DFT results

compound & symmetry & system & functional & remark & result \\
\hline
CuPO4 & P21/c & no spin & HSE06 & - & E_f -1.39 eV per atom \\
Li3Ca2PaSe6 & C2/m & - & r2SCAN & - & r2SCAN gap without SOC 1.91 eV \\
tetragonal Au2PtMg & I-4m2, no. 119 & - & r2SCAN & metallic, and in good metals electrons carry most of the heat & Pugh's ductility index (B/G) 2.99; longitudinal elastic wave velocity (v_l) 3.78 km/s; transverse sound velocity 1.82 km/s; average acoustic velocity 2.05 km/s; θ_Debye 239 K; κ_min 0.64 W/mK \\
trigonal Ga2Au3PdCa2 & P3m1, no. 156 & - & PBEsol & - & calculated E_gap 0.00 eV \\